Computed values

[HSE] Ba4AsSe2F (#10): volume = 34.6 Å³/atom
[r²SCAN] ZrNb4Mo (#12): elastic constant (C11) = 230 GPa, elastic constant (C12) = 144 GPa, elastic constant (C13) = 127 GPa, elastic constant (C22) = 212 GPa, elastic constant (C23) = 143 GPa, elastic constant (C33) = 215 GPa
[LDA] SrSc2O4 (C2/m): theoretical band gap = 3.14 eV
[r²SCAN] Sc4Ru2PtSn (#166): shear modulus = 49.6 GPa, Young's modulus = 132 GPa, Poisson ratio = 0.34, density = 8.06 g/cm³, hydrostatic bulk modulus = 134 GPa, universal anisotropy index = 0.41
[r²SCAN] Ho2InGe2 (#127): colour CIELAB (L*) = 78, colour CIELAB (a*) = 6, colour CIELAB (b*) = 0.00, colour CIELAB (C*) = 6
[r²SCAN] ScZrN (#156): absorption of a small sphere in water (400 to 700 nm) = 20 μm²/μm³, absorption of a small sphere in water (700 to 1350 nm) = 6.5 μm²/μm³
[HSE06@PBE] AlBN2 (#115), +3% biaxial strain in (110), no Poisson relaxation: theoretical smallest direct gap = 4.466 eV
[GGA-PBEsol] Pb4P2IBr (P2/m): shear modulus (Hill average) = 21.82 GPa, Young's modulus (Hill average) = 56.15 GPa, Poisson's ratio (Hill average) = 0.286, longitudinal speed of sound in a polycrystal = 3.068 km/s, transverse speed of sound in a polycrystal = 1.678 km/s, elastic Debye temperature = 180.5 K
[r²SCAN with HSE06 band edges] TiSnO4 (I41md), interstitial H (remark: further charges may be stable): emission width at 300 K (hole capture at charge 0) = 0.62 eV
[r²SCAN+rVV10 with HSE06 band edges] Pnma MoO3(100) on Fm-3m SnTe(110): valence offset (film less substrate) = -3.27 eV, conduction offset (film less substrate) = -0.319 eV
[HSE06+BSE] BaGeF4 (#123): refractive index at 589 nm with excitons = 1.933
[r²SCAN] Ca3RhIn3Ge2 (#189): resistivity times mean free path along worst axis = 20.7 ×10⁻¹⁶ Ω m²
[r²SCAN] ScPd5Zn2 (#139): volume = 14.9 Å³/atom
[r²SCAN] largely disordered Mg3Mo on an a-Al2O3 substrate (remark: a learned potential made the glass): work function of the parted electrode = 3.593 eV, unrelaxed work of separation = 2.518 J/m²
[r²SCAN] BaTa2Nb2O6 (#123): absorption of a small sphere in water (400 to 700 nm) = 15 μm²/μm³, absorption of a small sphere in water (700 to 1350 nm) = 6.1 μm²/μm³
[r²SCAN+rVV10] a-In0.58Ge0.23Mg0.19O1.52 (remark: a learned potential made the glass): harmonic heat capacity (100 K) = 0.183 J/(g K), harmonic heat capacity (150 K) = 0.271 J/(g K), harmonic heat capacity (200 K) = 0.339 J/(g K), harmonic heat capacity (250 K) = 0.390 J/(g K), harmonic heat capacity (300 K) = 0.427 J/(g K), harmonic heat capacity (400 K) = 0.475 J/(g K)